DFT results

formula	space group	functional	Mn spin moment [Bohr magnetons]	observed
marokite (CaMn2O4)	-	PBE0	3.26	ordered moment 3.6 μB (orthorhombic, for Mn, 4.2 K)
Be3Mn4Si3O12S	P-43n	r2SCAN	4.05	-